formula	symmetry	functional	volume [Å³/atom]
LiPSeS2	C2/m, No. 12	r²SCAN	22.0
calcium lanthanum telluride CaLa4Te4	I4/m, No. 87	r²SCAN	36.2
ordered Mg1.5Zn4.5Au	Immm, No. 71	r²SCAN	16.7
YZr2B6	P6/mmm	r²SCAN	10.8
silver vanadium oxide AgV2O6	P-1, No. 2	r2SCAN+U	11.6
Tl2(SH)Cl	P2_1/m, No. 11	r2SCAN+rVV10	24.7
In3BPSb3	R3m	AM05	28.6
InHTe	C2/m, No. 12	r2SCAN+rVV10	28.9
BaZrIr	P4/nmm	r2SCAN+SOC	28.2
CsBr3	P-1	HSE	50.3
ordered Cd0.5Zn0.5Al2O4	R3m, No. 160	r²SCAN	10.1
ordered Hg0.125Zn0.875S0.75Se0.25	P3m1, No. 156	r²SCAN	21.1